Calculated properties

According to DFT (r2SCAN), Cs2NaVO4 (#11) (at a temperature of 300 K) has a lattice thermal conductivity of 0.90 W/(m K), an isotopically pure lattice thermal conductivity of 0.90 W/(m K), a lattice thermal conductivity in 100 nm grains of 0.76 W/(m K), a lattice thermal diffusivity of 0.51 mm²/s, an isochoric heat capacity of 1.76 MJ/(m³ K) and a heat capacity weighted anharmonic linewidth percent of frequency of 6.0.
According to r2SCAN + spin-orbit coupling, p-type transport in Y3O3S (#148) (remark: The undoped crystal's own electrons and holes change the coefficient by 10 μV/K or more up to 10¹⁸ per cm³ at 600 K and up to 10¹⁹ at 900 K, and the second set's often at heavier doping and lower temperature too. Those values, of which some even have their sign reversed, hang on the gap, and on giving electrons and holes the same relaxation time. r2SCAN usually makes a gap too narrow. HSE06 gives these bands a gap of 1.39 eV) has a highest power factor over relaxation time (300 K) of 20 ×10¹⁰ W/(m K² s), a highest power factor over relaxation time (600 K) of 23 ×10¹⁰ W/(m K² s) and a highest power factor over relaxation time (900 K) of 23 ×10¹⁰ W/(m K² s).
At the DFT (r2SCAN) level, BiMgTiO5 (#14) shows a mean Bader basin volume (Bi) of 17.3 Å³, a mean Bader basin volume (Mg) of 4.8 Å³, a mean Bader basin volume (Ti) of 8.0 Å³ and a mean Bader basin volume (O) of 16.1 Å³.
At the r2SCAN+rVV10 level, Tl2PdI2Cl2 (#25) shows an energy above hull of 60 meV/atom, a cohesive energy of 2.85 eV/atom, a density of 5.80 g/cm³ and a formation energy with spin-orbit coupling of -0.696 eV/atom.
At the r2SCAN with HSE06 band edges level, Al on Si's site in MgSiAsP (Cc) (in the growth that favours it most) shows a formation energy with Fermi level at valence band top (charge +1) of 2.25 eV, a formation energy with Fermi level at valence band top (charge 0) of 1.48 eV and a formation energy with Fermi level at valence band top (charge -1) of 1.53 eV.
At the DFT (r2SCAN) level, CaZr2Pd3 (#123) shows an interband ε2 (3 eV) of 7.7 and an interband ε2 (5 eV) of 10.
According to DFT (r2SCAN), Au14GaGe (Amm2) has a formation energy of 0.03 eV per atom.
At the DFT (r2SCAN) level, amorphous Hf10.6Al9.9Ti8.9Ta4.8O65.8 (remark: a learned potential made the glass) shows a static dielectric constant of 17.685.
At the r2SCAN+rVV10 level, amorphous AsSbTe (atomic ratio As:Sb:Te = 32:31:37) (remark: a learned potential made the glass) shows a density of 5.66 g/cm³.
According to r2SCAN+rVV10, ZrInBi (I4/mmm) has a shear modulus of 25.6 GPa, a Young's modulus of 68.8 GPa, a Poisson ratio of 0.35, a density of 9.00 g/cm³, a hydrostatic bulk modulus of 73.8 GPa and a universal anisotropy index of 4.8.
According to r2SCAN+rVV10, K2AmCl6 (#14) has a magnetic moment of 0.56 μB per atom.
At the r2SCAN + spin-orbit coupling level, K4Na3AgCl8 (#166) shows a valence spin splitting of 0.00 meV, a valence spin splitting coefficient α of 0.00 eV Å, a conduction spin splitting of 0.00 meV and a conduction spin splitting coefficient α of 0.00 eV Å.
At the hybrid DFT (HSE06) level, Ca substituting for Mo in MoAs2 (C2/m) (25% Ca) shows a density of states within about 0.4 eV of the Fermi level of 0.177 states/eV per atom.
At the DFT (r2SCAN) level, LaScZn2 (#123) shows a states at the Fermi level of 0.80 per eV per atom.
At the DFT (r2SCAN) level, Y5Pt2As (#140) (remark: metallic, and in good metals electrons carry most of the heat) shows a bulk over shear modulus of 3.36, a longitudinal sound speed of 3.71 km/s, a transverse sound speed of 1.71 km/s, a mean sound speed of 1.93 km/s, a Debye temperature of 198 K and a minimum lattice thermal conductivity of 0.47 W/(m K).
According to DFT (r2SCAN), MoNi2Al3 (#123) has a volume of 12.9 Å³ per atom.
At the r2SCAN+rVV10 level, amorphous Bi2O3 (remark: a learned potential made the glass) shows a mean Born charge (Bi) of 3.86 e and a mean Born charge (O) of -2.57 e.
According to hybrid DFT (HSE06), NbZn6Sn (#123) has a density of states within about 0.2 eV of the Fermi level of 0.321 states/eV per atom.
According to DFT (r2SCAN), Ca2CuTaO6 (#11) has a magnetic moment of 0.00 μB per atom.
According to r2SCAN+U shifted to the HSE06 gap, CeP5O14 (P1) has a refractive index at long wavelengths of 1.54, an electronic permittivity of 2.38, a refractive index at 589 nm of 1.55, a birefringence at long wavelengths of 0.018, a birefringence at 589 nm of 0.018 and a Abbe number of 96.
According to DFT (r2SCAN), Bi2IrO6 (Pc) has a states at Fermi level with spin-orbit coupling of 0.17 per eV per atom.
At the r2SCAN+rVV10 level, C10H12N2O6SZn (#15) shows a distance to the next valence band of 0.03 eV.
At the DFT (r2SCAN) level, La2Ni4GaSn3 (#115) shows a volume of 19.6 Å³ per atom.
At the DFT (r2SCAN) level, CsGeSbCl6 (#149) shows a formation energy of -1.25 eV per atom.